Computed values

compound	space group	method	electronic mean free path at T = 300 K [nm]
Nb (niobium)	Fd-3m	r2SCAN meta-GGA	3.599